Calculated properties

Within PET-OMAD-S (machine-learned potential), triclinic Zn2Sn2BiAsSb2 [P1] is found to have a conventional cell volume (8 atoms) of 239.8 Å³. monoclinic LuAgCu4S4 [P2/c] was studied in HSE06, where its conventional cell volume (20 atoms) equals 336.6 Å³ and its volume per atom equals 16.83 Å³. Within r2SCAN, tetragonal CaHfPd2 [P4/mmm] is found to have a conventional cell volume of 80.96 Å³ and a number of atoms in the cell of 4. Within r2SCAN, orthorhombic HfNb2C2 [Immm] is found to have a conventional cell volume (10 atoms) of 138.9 Å³ and a volume per atom of 13.89 Å³. Within r2SCAN+U, triclinic MnV3O6 [P1] is found to have a conventional cell volume (Z = 1) of 103.4 Å³. Within r2SCAN, trigonal LiMg4AlP4 [P3m1] is found to have a conventional cell volume (10 atoms) of 184.9 Å³. Within MACE-MPA-0 (machine-learned potential), CuAg2SnTe4 [I-42m] is found to have a conventional cell volume of 509.9 Å³ and a number of formula units Z of 2. monoclinic Ba2Al2ThO7 [C2/c] was studied in r2SCAN, where its conventional cell volume (48 atoms) equals 751.7 Å³ and its volume per atom equals 15.66 Å³. Within HSE06, tetragonal Mg3Cu4Sn [I4/mmm] is found to have a conventional cell volume (16 atoms) of 254.5 Å³ and a volume per atom of 15.91 Å³. Within r2SCAN, cubic Co3Zn3Ge4 [Im-3m] is found to have a conventional cell volume of 574.4 Å³, a number of atoms in the cell of 40 and a volume per atom of 14.36 Å³. orthorhombic Ta2Fe2Ir3Rh [Fmmm] was studied in PBEsol, where its conventional cell volume equals 441.7 Å³ and its number of formula units Z equals 4. Within r2SCAN+rVV10, monoclinic Ga3SbSeS2 [Cm] is found to have a conventional cell volume of 335.2 Å³ and a number of formula units Z of 2. monoclinic Ac2CdTcO6 [C2/m] was studied in r2SCAN, where its conventional cell volume (Z = 2) equals 286.8 Å³. PtCu3Au4 [C2/m] was studied in r2SCAN, where its conventional cell volume (Z = 2) equals 243.4 Å³. Within rVV10, ZrSn2Se4Te2 [P3m1] is found to have a conventional cell volume of 258.7 Å³, a number of atoms in the cell of 9 and a volume per atom of 28.74 Å³. Within EAM (force field), trigonal TiW2 [P-3m1] is found to have a conventional cell volume of 49.92 Å³ and a number of formula units Z of 1. hexagonal Na6SnSb [P-6m2] was studied in r2SCAN, where its conventional cell volume (24 atoms) equals 721.2 Å³. orthorhombic VPd2Cu [Cmmm] was studied in BEEF-vdW, where its conventional cell volume (Z = 2) equals 114.1 Å³. Within LDA, 1T-TaSe2 is found to have a conventional cell volume (3 atoms) of 61.44 Å³. orthorhombic Zr3PbC [Cmcm] was studied in PBEsol, where its conventional cell volume (Z = 4) equals 380.4 Å³ and its volume per atom equals 19.02 Å³. tetragonal CaTi2In4 [I4/mmm] was studied in LDA, where its conventional cell volume (14 atoms) equals 291.5 Å³. Within HSE06, tetragonal ZrCoGe2 [P4/nmm] is found to have a conventional cell volume (Z = 2) of 126.8 Å³. orthorhombic GaAlPSb [Pmm2] was studied in PBE+D3(BJ), where its conventional cell volume (4 atoms) equals 97.14 Å³. monoclinic LiCr3O8 [C2/m] was studied in r2SCAN+U, where its conventional cell volume (Z = 2) equals 280.8 Å³.